Simulation summary

We ran PBEsol on Ni4Mg3In5 (P-43m) and found that its cell volume is 226.1 Å³, its number of formula units Z is 1 and its volume per atom is 18.84 Å³.
When Ba2CoSi2O7 (No. 113) is calculated with r2SCAN, the conventional cell volume is 366.5 Å³, the number of formula units Z is 2 and the volume per atom is 15.27 Å³.
We ran r²SCAN+D4+SOC on In5N4P (No. 160) and found that its unit-cell volume (hexagonal axes, Z = 3) is 515.4 Å³.
When SrBi2O4 (No. 12) is calculated with r²SCAN+rVV10, the cell volume is 498.7 Å³ and the number of formula units Z is 4.
We ran r²SCAN+rVV10 on C13H11CuNO4 (No. 9) and found that its unit cell volume (Z = 4) is 1104 Å³ and its volume per atom is 9.200 Å³.
We ran PET-OMAD-S (machine-learned potential) on ordered Sn0.4Ge0.6Se (No. 71) and found that its volume of the unit cell is 467.5 Å³ and its number of atoms in the cell is 20.
We ran r2SCAN on L12 TaCo3 and found that its unit cell volume (Z = 1) is 47.40 Å³.
When Ti3Mo3Ge2Si (No. 189) is calculated with r2SCAN, the unit cell volume (Z = 1) is 138.6 Å³.
When MgBi (No. 164) is calculated with r²SCAN+rVV10, the volume of the unit cell (12 atoms) is 371.0 Å³.
We ran MACE-MPA-0 (machine-learned potential) on ordered Si0.125Ge0.875 (No. 25) and found that its volume of the conventional unit cell is 369.9 Å³ and its number of atoms in the cell is 16.
When SiTeS4 (No. 12) is calculated with r²SCAN+rVV10, the volume of the unit cell is 574.6 Å³ and the number of atoms in the cell is 24.
When Ag2H6N2IBr (No. 6) is calculated with PET-MAD-S 1.6 (machine-learned potential), the unit cell volume is 185.3 Å³, the number of atoms in the cell is 12 and the volume per atom is 15.44 Å³.
We ran PET-OMAD-S (machine-learned potential) on YSc2Al3N6 (P3m1) and found that its conventional cell volume is 122.6 Å³ and its number of formula units Z is 1.
We ran MACE-MPA-0 (machine-learned potential) on In3NPAs (No. 156) and found that its volume of the unit cell is 142.4 Å³ and its number of formula units Z is 1.
When Sr2TiSnO6 (No. 225) is calculated with MACE-MPA-0 (machine-learned potential), the unit-cell volume (40 atoms) is 519.9 Å³.
We ran optB88-vdW on Ga4AlSb2As3 (No. 8) and found that its volume of the unit cell is 529.1 Å³, its number of formula units Z is 2 and its volume per atom is 26.46 Å³.
We ran r²SCAN+rVV10 on Mg2Hg2TeSe3 (C2) and found that its unit cell volume (16 atoms) is 463.2 Å³.
When VMoGe4 (No. 65) is calculated with LAK, the unit cell volume is 182.7 Å³ and the number of formula units Z is 2.
We ran PBEsol on NbTe4 (No. 124) and found that its conventional cell volume (Z = 2) is 283.2 Å³.
We ran r2SCAN on ZrW2 (No. 194) and found that its unit cell volume (12 atoms) is 222.4 Å³.
When Ca2CrMoO8 (No. 119) is calculated with TPSS (remark: doubtful), the conventional cell volume is 353.0 Å³ and the number of atoms in the cell is 24.
When HfMoZr2S8 (C2/m) is calculated with PBE, the cell volume is 537.0 Å³ and the number of atoms in the cell is 24.
When Cu2BeS2 (No. 115) is calculated with HSE06, the unit-cell volume is 72.00 Å³, the number of formula units Z is 1 and the volume per atom is 14.40 Å³.
We ran r2SCAN on α-Ga4GeO8 and found that its conventional cell volume (Z = 2) is 282.1 Å³.
When GeSi2O6 (No. 5) is calculated with SevenNet-l3i5 (machine-learned potential), the unit cell volume (Z = 2) is 245.7 Å³.
When Pb5SSe4 (No. 160) is calculated with PBEsol, the volume of the conventional unit cell (hexagonal axes) is 1071 Å³, the number of formula units Z is 3 and the volume per atom is 35.69 Å³.
When NiAgZnBi2 (No. 1) is calculated with r²SCAN+rVV10, the cell volume V (80 atoms) is 1809 Å³.
We ran MACE-MPA-0 (machine-learned potential) on RuIr3GeSi3 (R3) and found that its unit cell volume (hexagonal axes, 24 atoms) is 322.7 Å³.
When La (No. 166) is calculated with r2SCAN, the cell volume V (hexagonal axes) is 337.5 Å³, the number of atoms in the cell is 9 and the volume per atom is 37.50 Å³.
We ran HSE06 on Ac2O3 (R-3c) and found that its volume of the unit cell (hexagonal axes, Z = 6) is 585.6 Å³.
We ran r²SCAN+rVV10 on Ga2Te (No. 141) and found that its cell volume is 334.1 Å³ and its number of atoms in the cell is 12.
When Mg5PdIn2 (No. 139) is calculated with PET-OMAD-S (machine-learned potential), the cell volume is 317.7 Å³ and the number of formula units Z is 2.